Computed values

DFT-r2SCAN gives Pd<sub>4</sub>AgAu<sub>3</sub> (R-3m, No. 166) a unit cell volume (hexagonal axes) of 387.2 Å³ and a number of atoms in the cell of 24.